Formula; Space group; Method; Result
W₂Se₃Te; C2/m; optB88-vdW; "unit cell volume (24 atoms) 552.9 Å³; volume per atom 23.04 Å³"
RbScIn₂I₆; R3; PBEsol; "unit cell volume (hexagonal axes) 1306 Å³; number of atoms in the cell 30"